Calculated properties

According to r2SCAN+rVV10, BeCu$_2$GeSe$_2$S$_2$ (C2) has a BeCu$_2$GeS$_4$–BeCu$_2$GeSe$_4$ mixing energy (I-42m endmembers as reference) of 3.574 meV atom⁻¹.